Simulation summary

C20H14Br2 (space group P21/c) was studied in r²SCAN+rVV10 shifted to the HSE06 gap, where its onset of direct absorption at 1 per μm equals 3.12 eV, its computed onset above band gap equals 0.01 eV, its onset of direct absorption at 10 per μm equals 3.14 eV, its direct absorption at 589 nm equals 0.00 per μm and its efficiency of an ideal solar cell 0.5 μm thick by direct absorption equals 3.2 %.

Within r2SCAN, Ba8K8Nb7PaS32 (space group Pm) is found to have a magnetic moment of 0.00 μB per atom.

Within r²SCAN+U+rVV10, Br8MnSn3 (space group R-3m) is found to have a volume of 32.4 Å³ per atom.

Within r²SCAN+rVV10, C:H glass (11 at.% H, ρ = 2.505 g/cm³) (remark: a learned potential made the glass) is found to have a harmonic heat capacity (100 K) of 0.105 J/(g K), a harmonic heat capacity (150 K) of 0.243 J/(g K), a harmonic heat capacity (200 K) of 0.409 J/(g K), a harmonic heat capacity (250 K) of 0.583 J/(g K), a harmonic heat capacity (300 K) of 0.755 J/(g K) and a harmonic heat capacity (400 K) of 1.07 J/(g K).

glassy Co-B-P (23 at.% B and 11 at.% P, balance Co) was studied in r2SCAN (remark: a learned potential made the glass), where its harmonic heat capacity (500 K) equals 0.518 J/(g K) and its harmonic heat capacity (600 K) equals 0.529 J/(g K).

Within r²SCAN+U, B2MnO16S4 (space group P21/c) is found to have a vibrational free energy (50 K) of 108 meV/atom, a vibrational free energy (100 K) of 106 meV/atom, a vibrational free energy (200 K) of 98 meV/atom, a vibrational free energy (298 K) of 85 meV/atom, a vibrational free energy (600 K) of 17 meV/atom and a vibrational free energy (1000 K) of -122 meV/atom.

Conduction electrons in δ-diyttrium trisulfide was studied in HSE06 + spin-orbit coupling, where its Seebeck coefficient at 900 K (doping 1e+18 per cm³) equals -604 μV/K, its Seebeck coefficient at 900 K (doping 1e+19 per cm³) equals -406 μV/K, its Seebeck coefficient at 900 K (doping 1e+20 per cm³) equals -217 μV/K and its Seebeck coefficient at 900 K (doping 1e+21 per cm³) equals -68 μV/K.

AuNpO6Rb2 (space group I4/mmm) was studied in r2SCAN, where its energy above hull equals 21 meV/atom, its cohesive energy equals 4.55 eV/atom, its density equals 7.05 g/cm³ and its formation energy with spin-orbit coupling equals -1.966 eV/atom.

HgC10N2H8Br2 (space group Cmmm) was studied in r²SCAN+rVV10, where its field gradient Vzz (N) equals -5.33 ×10²¹ V/m², its quadrupole coupling size (N) equals 2.63 MHz, its highest NQR line (N) equals 2.13 MHz, its field gradient Vzz (Br) equals -14.1 ×10²¹ V/m² and its field gradient's asymmetry (Br) equals 0.41.

Within r2SCAN, AlB3Ni6 (space group Cmc21) is found to have a colour CIELAB (L*) of 76, a colour CIELAB (a*) of 0.00, a colour CIELAB (b*) of 8 and a colour CIELAB (C*) of 8.

Within r²SCAN shifted to the HSE06 gap, ScGa7N8 (space group Cm) is found to have a refractive index at 589 nm (perpendicular to the ab plane) of 2.33, a refractive index at 589 nm (along b) of 2.34 and a refractive index at 589 nm (along a) of 2.35.

Nb2Ru3Ti2W (space group P4mm) was studied in SevenNet-0 (machine-learned potential), where its shear modulus (Hill average) equals 35.52 GPa, its Young's modulus (Hill average) equals 100.8 GPa, its elastic constant C11 equals 262.1 GPa, its elastic constant C12 equals 185.5 GPa, its elastic constant C13 equals 186.0 GPa and its elastic constant C33 equals 235.3 GPa.

Within PBEsol, FeMgPd6 (space group P4/mmm) is found to have a density of states within about 0.4 eV of the Fermi level of 0.867 states/eV per atom, a spin polarisation near the Fermi level of -12.68 % and a largest spin moment on one atom of 3.183 μB.

InBi2 (space group I4/mmm) was studied in r²SCAN+rVV10, where its states at the Fermi level equals 0.42 per eV per atom.

Within r²SCAN+U, In3MoO6 (space group P1) is found to have a largest atomic moment of 1.74 μB, a magnetisation of 0.00 T and a lead of parallel spins over the best other order of -26 meV per magnetic atom.

Within HSE06, Sc4PdAg2Ga (space group R-3m) is found to have a density of states within about 0.2 eV of the Fermi level of 0.593 states/eV per atom.